Simulation summary

Formula, Symmetry, Functional, Result
layered perovskite NiRb2F4, -, r²SCAN+U, Rb 4p orbital occupancy per atom 6.0; barycentre of the filled part of the Rb 4p band referenced to the valence band edge Ev -7.94 eV; Ni 3d orbital occupancy per atom 8.2; barycentre of the filled part of the Ni 3d band referenced to the valence band edge Ev -1.47 eV; F 2p orbital occupancy per atom 5.8; barycentre of the filled part of the F 2p band referenced to the valence band edge Ev -2.09 eV
CeIn2, Imma, r²SCAN, In 5p orbital occupancy per atom 2.1; centre of gravity of the occupied In 5p states with respect to the Fermi energy -2.49 eV
Ir12SrB6, R-3m, r²SCAN, Ir 5d orbital occupancy per atom 7.8; centre of gravity of the occupied Ir 5d states with respect to the Fermi energy -3.85 eV; B 2p orbital occupancy per atom 2.6; centre of gravity of the occupied B 2p states with respect to the Fermi energy -5.42 eV
CuSnF5, C2/c, r²SCAN, Cu 3d orbital occupancy per atom 9.7; barycentre of the filled part of the Cu 3d band referenced to the valence band edge Ev -0.54 eV; Sn 5s orbital occupancy per atom 0.6; barycentre of the filled part of the Sn 5s band referenced to the valence band edge Ev -9.44 eV; Sn 5p orbital occupancy per atom 0.7; barycentre of the filled part of the Sn 5p band referenced to the valence band edge Ev -7.95 eV
C3H7NNiO7, P212121, r²SCAN+U+rVV10, N 2p orbital occupancy per atom 3.6; barycentre of the filled part of the N 2p band referenced to the valence band edge Ev -8.25 eV; H 1s orbital occupancy per atom 0.6; barycentre of the filled part of the H 1s band referenced to the valence band edge Ev -6.65 eV; Ni 3d orbital occupancy per atom 8.2; barycentre of the filled part of the Ni 3d band referenced to the valence band edge Ev -2.06 eV
Mg14FeVO16, Pmmm, r²SCAN+U, Fe 3d orbital occupancy per atom 6.2; barycentre of the filled part of the Fe 3d band referenced to the valence band edge Ev -4.10 eV; V 3d orbital occupancy per atom 3.6; barycentre of the filled part of the V 3d band referenced to the valence band edge Ev -1.10 eV; O 2p orbital occupancy per atom 5.5; barycentre of the filled part of the O 2p band referenced to the valence band edge Ev -4.86 eV
RuLa3Sr, Pm-3m, r²SCAN, La 5d orbital occupancy per atom 2.2; centre of gravity of the occupied La 5d states with respect to the Fermi energy -1.54 eV; La 4f orbital occupancy per atom 0.2; centre of gravity of the occupied La 4f states with respect to the Fermi energy -1.59 eV; Ru 4d orbital occupancy per atom 7.4; centre of gravity of the occupied Ru 4d states with respect to the Fermi energy -2.38 eV
MoLa2N3, Immm, r²SCAN, La 5d orbital occupancy per atom 1.5; centre of gravity of the occupied La 5d states with respect to the Fermi energy -3.13 eV; La 4f orbital occupancy per atom 0.2; centre of gravity of the occupied La 4f states with respect to the Fermi energy -2.47 eV; Mo 4d orbital occupancy per atom 4.2; centre of gravity of the occupied Mo 4d states with respect to the Fermi energy -3.37 eV
CoBaSb2, Cmcm, r²SCAN+rVV10, Ba 5p orbital occupancy per atom 6.0; centre of gravity of the occupied Ba 5p states with respect to the Fermi energy -13.61 eV; Co 3d orbital occupancy per atom 8.0; centre of gravity of the occupied Co 3d states with respect to the Fermi energy -1.73 eV; Sb 5s orbital occupancy per atom 1.7; centre of gravity of the occupied Sb 5s states with respect to the Fermi energy -9.51 eV
CsNaMgI4, P21/m, r²SCAN+rVV10, Cs 5p orbital occupancy per atom 6.0; barycentre of the filled part of the Cs 5p band referenced to the valence band edge Ev -7.36 eV; I 5p orbital occupancy per atom 5.7; barycentre of the filled part of the I 5p band referenced to the valence band edge Ev -1.13 eV
Pt2IrRuLa8, P2/m, r²SCAN, Ir 5d orbital occupancy per atom 7.9; centre of gravity of the occupied Ir 5d states with respect to the Fermi energy -2.92 eV; Pt 5d orbital occupancy per atom 8.8; centre of gravity of the occupied Pt 5d states with respect to the Fermi energy -3.88 eV
CoNiCu2, R3m, r²SCAN, Co 3d orbital occupancy per atom 7.7; centre of gravity of the occupied Co 3d states with respect to the Fermi energy -2.90 eV; Ni 3d orbital occupancy per atom 8.8; centre of gravity of the occupied Ni 3d states with respect to the Fermi energy -2.18 eV; Cu 3d orbital occupancy per atom 9.8; centre of gravity of the occupied Cu 3d states with respect to the Fermi energy -3.11 eV